DFT results

Task: estimate the a learned potential, Reuss's bound at 300 K, on a structure that the potential relaxed and DFT didn't result for Eu3InO [Pm-3m, cubic].
Answer: Reuss bulk modulus at 300 K from a machine-learning interatomic potential 41.9 GPa